DFT results

TaO2Br (space group P4/mmm, no. 123)
functional: DFT (PBEsol)
volume of the conventional unit cell: 78.20 Å³
number of formula units Z: 1

Pb2SnNbO6 (space group P4/mmm, no. 123)
functional: SevenNet-l3i5 (machine-learned potential)
unit cell volume: 141.2 Å³
number of formula units Z: 1

MgHgZn2Te4 (space group P3m1)
functional: BEEF-vdW
unit cell volume: 266.9 Å³
number of formula units Z: 1
volume per atom: 33.36 Å³

Mn2Bi2Pb4O13 (space group Imm2, no. 44)
functional: PBE+U
volume of the conventional unit cell (Z = 2): 612.4 Å³
volume per atom: 14.58 Å³

TiO (space group P-6m2)
functional: DFT (PBEsol)
unit cell volume (Z = 1): 18.87 Å³
volume per atom: 9.437 Å³

KLaSn2S6 (space group P4/mmm, no. 123)
functional: PW91
conventional cell volume (10 atoms): 262.7 Å³
volume per atom: 26.27 Å³

TiMoN (space group P4/nmm, no. 129)
functional: r2SCAN+D3(BJ)-ATM
volume of the conventional unit cell (6 atoms): 70.34 Å³

C8H14O6Se2 (space group P-1, no. 2)
functional: HSE06+D3
unit-cell volume: 282.5 Å³
number of atoms in the cell: 30

GaP (space group P42/mnm, no. 136)
functional: hybrid DFT (HSE06)
unit cell volume (Z = 4): 172.3 Å³
volume per atom: 21.53 Å³

Cr3Pt3Au2 (space group Cmmm, no. 65)
functional: hybrid DFT (HSE06)
remark: not the ground state
unit cell volume (16 atoms): 253.4 Å³
volume per atom: 15.84 Å³

YHfTaO6 (space group P-1, no. 2)
functional: DFT (r2SCAN)
unit cell volume: 213.7 Å³
number of atoms in the cell: 18

In2Ga2As3P (space group Pm, no. 6)
functional: PBE+D3
volume of the conventional unit cell: 203.9 Å³
number of atoms in the cell: 8

Co4InSe8 (space group F-43m, no. 216)
functional: DFT (r2SCAN)
volume of the unit cell (52 atoms): 1071 Å³
volume per atom: 20.60 Å³

V3Co4Zn (space group R-3m, no. 166)
functional: MACE-MPA-0 (machine-learned potential)
conventional cell volume (hexagonal axes): 285.9 Å³
number of atoms in the cell: 24
volume per atom: 11.91 Å³

VZn2Ga (space group C2/m, no. 12)
functional: PET-OMat-S (machine-learned potential)
volume of the unit cell: 113.7 Å³
number of formula units Z: 2

MgIr2Sn2 (space group P-3m1, no. 164)
functional: DFT (r2SCAN)
unit-cell volume (5 atoms): 94.01 Å³

VAl (space group Cmmm, no. 65)
functional: vdW-DF-cx
volume of the conventional unit cell: 56.20 Å³
number of formula units Z: 2

In3Li5O4 (space group C2/m, no. 12)
functional: WC
unit-cell volume (24 atoms): 358.1 Å³

BaPdAlSi2 (space group I-4m2, no. 119)
functional: BEEF-vdW
cell volume (10 atoms): 203.7 Å³

WTiO4 (space group Pmmm, no. 47)
functional: DFT (PBEsol)
volume of the conventional unit cell (Z = 2): 129.7 Å³
volume per atom: 10.81 Å³

Ba3HfS5 (space group P4/mmm)
functional: r2SCAN+rVV10
unit cell volume (Z = 1): 262.0 Å³

Li4Sr3Si2N6 (space group C2/m, no. 12)
functional: PBE0
unit cell volume (Z = 2): 378.6 Å³

CsAgF6 (space group Fm-3m, no. 225)
functional: DFT (r2SCAN)
unit cell volume (Z = 4): 890.6 Å³

Ti5NbC3N3 (space group P3m1, no. 156)
functional: DFT (PBEsol)
unit cell volume (12 atoms): 117.6 Å³

MnSnSb2O8 (space group Cmmm, no. 65)
functional: r2SCAN+U
unit cell volume (Z = 2): 285.6 Å³

YRhCd4 (space group F-43m)
functional: DFT (PBEsol)
cell volume V: 474.4 Å³
number of formula units Z: 4
volume per atom: 19.77 Å³

HfSi2N4 (space group Cc)
functional: DFT (PBEsol)
volume of the unit cell: 296.5 Å³
number of atoms in the cell: 28

TaV2CN2 (space group P3m1, no. 156)
functional: DFT (PBEsol)
cell volume (Z = 1): 56.27 Å³
volume per atom: 9.378 Å³

HgSb2 (space group P-3m1)
functional: DFT (PBEsol)
unit cell volume (Z = 1): 82.70 Å³

Nb3Ru6InGa2 (space group Immm, no. 71)
functional: DFT (PBEsol)
cell volume: 355.4 Å³
number of atoms in the cell: 24

ZrTaC2 (space group P4/nmm)
functional: PET-MAD-S 1.6 (machine-learned potential)
volume of the unit cell (8 atoms): 96.56 Å³

GdScCu4 (space group P21/m)
functional: DFT (PBEsol)
cell volume V (Z = 4): 388.7 Å³
volume per atom: 16.19 Å³